{"compound": "intermetallic Cu2AgAl3", "space_group": "P4/mmm", "method": "PET-OMat-S (machine-learned potential)", "volume of the unit cell (Z = 1) [Å³]": 86.98}
{"compound": "intermetallic HfMgAl2", "space_group": "P4/mmm", "method": "PBEsol", "conventional cell volume [Å³]": 71.00, "number of atoms in the cell": 4}
{"compound": "Hf12HgTl2Pb4B6Bi3", "space_group": "Pmm2", "method": "r2SCAN+rVV10", "unit cell volume [Å³]": 1151, "number of atoms in the cell": 56}
{"compound": "Y4Fe4BC3", "space_group": "I4mm", "method": "r²SCAN", "conventional cell volume (24 atoms) [Å³]": 361.6}
{"compound": "Sn3Pb2SeTe4", "space_group": "C2/m", "method": "PET-OMat-S (machine-learned potential)", "unit cell volume (20 atoms) [Å³]": 656.8}
{"compound": "Sr4SbAsBr2", "space_group": "I-4m2", "method": "r²SCAN", "conventional cell volume [Å³]": 557.3, "number of formula units Z": 2}
{"compound": "lithium yttrium cadmium bromide (LiYCdBr6)", "space_group": "P-31c", "method": "r2SCAN+rVV10", "unit-cell volume (18 atoms) [Å³]": 514.8}
{"compound": "cadmium magnesium selenide (Cd5Mg2Se7)", "space_group": "R3m", "method": "PBEsol", "cell volume V (hexagonal axes, 42 atoms) [Å³]": 1161}
{"compound": "Sr2CdP2", "space_group": "Cmc21", "method": "HSE06", "volume of the conventional unit cell [Å³]": 541.2, "number of atoms in the cell": 20, "volume per atom [Å³]": 27.06}
{"compound": "intermetallic Au3Bi", "space_group": "Pmmn", "method": "PBE", "unit cell volume [Å³]": 172.4, "number of formula units Z": 2, "volume per atom [Å³]": 21.55}
{"compound": "In3NP2", "space_group": "P3m1", "method": "MACE-MPA-0 (machine-learned potential)", "unit cell volume (Z = 1) [Å³]": 136.8}
{"compound": "Co2Ag2Cu3", "space_group": "C2/m", "method": "MACE-MPA-0 (machine-learned potential)", "conventional cell volume (14 atoms) [Å³]": 190.3, "volume per atom [Å³]": 13.60}
{"compound": "intermetallic FeRh7Bi16", "space_group": "P1", "method": "r2SCAN+rVV10", "volume of the unit cell [Å³]": 586.8, "number of formula units Z": 1, "volume per atom [Å³]": 24.45}
{"compound": "scandium aluminum carbide (Sc3AlC)", "space_group": "P6_3/mmc", "method": "PBEsol", "unit cell volume [Å³]": 180.5, "number of formula units Z": 2}
{"compound": "zinc-blende SnGe", "method": "LDA", "unit cell volume [Å³]": 218.0, "number of formula units Z": 4}
{"compound": "Ca2MgSbBi", "space_group": "Cmc2_1", "method": "PET-OMat-S+D3(BJ) (machine-learned potential)", "cell volume (Z = 4) [Å³]": 581.2}
{"compound": "CdZn2S2Se", "space_group": "Imm2", "method": "PET-MAD-S 1.6 (machine-learned potential)", "unit-cell volume [Å³]": 267.9, "number of atoms in the cell": 12}
{"compound": "Al3P2As", "space_group": "C222", "method": "PBEsol", "unit-cell volume (24 atoms) [Å³]": 509.9}
{"compound": "B2 CoAl", "space_group": "Pm-3m", "method": "AM05", "conventional cell volume [Å³]": 22.55, "number of formula units Z": 1, "volume per atom [Å³]": 11.27}
{"compound": "Ba3GeO", "space_group": "Pnma", "method": "PET-OMAD-S (machine-learned potential)", "unit cell volume [Å³]": 599.0, "number of formula units Z": 4}
{"compound": "cesium rubidium thorium chloride (CsRbThCl6)", "space_group": "P-31c", "method": "r2SCAN+rVV10", "volume of the conventional unit cell [Å³]": 702.5, "number of formula units Z": 2}
{"compound": "Ba3PdO4", "space_group": "R-3c", "method": "r²SCAN", "unit cell volume (hexagonal axes) [Å³]": 910.7, "number of atoms in the cell": 48, "volume per atom [Å³]": 18.97}
{"compound": "MgGa2SeSTe2", "space_group": "P1", "method": "HSE06", "conventional cell volume [Å³]": 199.0, "number of atoms in the cell": 7}
{"compound": "cobalt nickel oxide (CoNiO2)", "space_group": "P2/m", "method": "rigid-ion Morse (force field)", "remark": "doubtful", "volume of the conventional unit cell (Z = 1) [Å³]": 37.44}
{"compound": "scandium aluminum oxide (ScAlO3)", "space_group": "Cm", "method": "PBEsol", "conventional cell volume [Å³]": 222.4, "number of atoms in the cell": 20}
{"compound": "CsLi3Ba4As3", "space_group": "P-6m2", "method": "r2SCAN+rVV10", "cell volume V [Å³]": 395.7, "number of formula units Z": 1}
{"compound": "thortveitite (Sc2Si2O7)", "method": "HSE06", "cell volume V [Å³]": 252.8, "number of atoms in the cell": 22, "volume per atom [Å³]": 11.49}
{"compound": "Sr6Si2NBr", "space_group": "Fm-3m", "method": "r2SCAN+rVV10", "unit cell volume [Å³]": 1246, "number of atoms in the cell": 40, "volume per atom [Å³]": 31.15}
{"compound": "lithium sulfide (LiS)", "space_group": "I4/mmm", "method": "PET-OMat-S (machine-learned potential)", "volume of the conventional unit cell [Å³]": 167.4, "number of atoms in the cell": 8}
{"compound": "MgZn4Te2Se3", "space_group": "P1", "method": "PET-OMat-S (machine-learned potential)", "cell volume [Å³]": 266.4, "number of atoms in the cell": 10}
{"compound": "IrRu7", "space_group": "Fm-3m", "method": "r²SCAN", "unit cell volume (Z = 4) [Å³]": 435.9}
{"compound": "copper oxide (Cu2O)", "space_group": "Pn-3m", "method": "PBEsol", "volume of the unit cell [Å³]": 76.70, "number of atoms in the cell": 6}